Calculated properties

formula & symmetry & method & result \\
\hline
LiSnP & P4/nmm & DFT-r2SCAN & unit cell volume (Z = 2) 133.4 Å³ \\
Cr2MoO9 & P4/mmm & DFT-PBEsol & unit cell volume 147.0 Å³; number of formula units Z 1; volume per atom 12.25 Å³ \\
ZnTh(BO$_{3}$)$_{2}$ & P-42$_{1}$m & DFT (LDA) & unit cell volume (20 atoms) 239.0 Å³ \\
Cs2CuF4 & I4/mmm & SevenNet-l3i5 (machine-learned potential) & unit cell volume (Z = 2) 277.8 Å³; volume per atom 19.84 Å³ \\
Zr$_{3}$AuAl$_{3}$Si$_{2}$ & P-62m & DFT-r2SCAN & unit cell volume (9 atoms) 156.1 Å³ \\
Sc5Al2O2 & Imma & DFT-r2SCAN & unit cell volume 658.1 Å³; number of formula units Z 4 \\
ZnCdCl$_{4}$ & P222$_{1}$ & PET-MAD-S 1.6 (machine-learned potential) & unit cell volume 334.0 Å³; number of formula units Z 2; volume per atom 27.83 Å³ \\
Pd5S5O3 & Cm & DFT-PBEsol & unit cell volume (Z = 2) 419.5 Å³; volume per atom 16.14 Å³ \\